compound & symmetry & case & functional & defect formation energy (DFE) with EF at the center of the band gap, under defect-favoring growth conditions [eV] \\
\hline
Ga2ThI6 & #14 & Te on the I site & the study of a defect (r2SCAN+rVV10, against HSE06's band edges, with one trapped carrier's self-interaction removed) & 0.56 \\
Mg2HgTe3 & #36 & Sb on the Te site & the study of a defect (r2SCAN+rVV10, against HSE06's band edges, with one trapped carrier's self-interaction removed) & 1.06 \\